crystal	symmetry	method	remark	result
Ti3SiC2	#194	AM05	-	net moment 0.00 μB/formula unit
Ca6PtCd3	Immm	r²SCAN	-	net magnetic moment 0.00 μB per formula unit
Rh2Ga	#65	GGA-PBE	-	total magnetic moment per formula unit 0.00 μB
Sr6VMn3O14	Amm2	r²SCAN	another spin order may be lower	total spin moment per formula unit 3.22 μB
Y2CoZn	#123	HSEsol	other calculations of this phase find no net moment	magnetic moment 0.72 μB per formula unit
LaNiCN	#129	r²SCAN	-	total spin moment 0.00 μB per formula unit
TiNb3S8	R3m	r²SCAN	another spin order may be lower	total spin moment 3.00 μB/formula unit
FeWO4	P-1	HSE06	other calculations of this phase find no net moment	total magnetic moment per formula unit 4.00 μB
Mg2In2Te2Se3	C2	HSE06+D3	-	magnetic moment 0.00 μB per formula unit
Pu5Ru3	#140	GGA-PBE	-	total spin moment per formula unit 25.3 μB
TlSbSe2	#14	r2SCAN+rVV10	-	total magnetic moment 0.00 μB per formula unit
Pt7Co4	#2	GGA-PBEsol	another spin order may be lower	total spin moment per formula unit 9.89 μB
IF5	#79	r2SCAN+rVV10	-	magnetic moment 0.00 μB/formula unit
NaInSe2	#141	r2SCAN+rVV10	-	net moment 0.00 μB/formula unit
CaY2S2F4	I4/mmm	r²SCAN	-	magnetic moment per formula unit 0.00 μB
Ta3Co3Cu4	#156	LDA	another spin order may be lower	net moment per formula unit 4.38 μB
Ti2Fe3Pt3	#47	r²SCAN	-	magnetic moment per formula unit 5.74 μB
V2O5	#62	r2SCAN+D4	-	magnetic moment per formula unit 0.00 μB
AgCdSb	#216	r²SCAN	-	total magnetic moment per formula unit 0.00 μB
FeCo2Al4	#166	r²SCAN	-	magnetic moment per formula unit 2.54 μB
Cu2BeS2	#92	r²SCAN	-	net magnetic moment 0.00 μB per formula unit
KNiTiF7	#63	PBE+U	another spin order may be lower	net moment 2.0 μB/formula unit
rhombohedral Ba2BiTaO6	-	HSEsol	-	magnetic moment 0.00 μB per formula unit
ottemannite Sn2S3	-	r2SCAN+rVV10	-	net moment per formula unit 0.00 μB
Cu2FeGeS4	I-42m	r²SCAN	-	magnetic moment 0.00 μB/formula unit
Hg3BeSe4	#121	HSEsol	-	total magnetic moment 0.00 μB per formula unit
ErMnCo4	#216	OFR2	another spin order may be lower	net magnetic moment 12.46 μB/formula unit
Rb2CaSnPo4	#36	r2SCAN+rVV10	-	magnetic moment 0.00 μB/formula unit
Rb2MgPu3O12	#166	r²SCAN	-	net magnetic moment 0.00 μB/formula unit
GaTeBr	#58	r2SCAN+D4	-	net moment per formula unit 0.00 μB
Cr2O3	#167	r2SCAN+SOC	not the ground state	magnetic moment 6.00 μB per formula unit
LuFe2O4	R-3m	vdW-DF-cx	in its own antiferromagnetic order	magnetic moment 0.00 μB/formula unit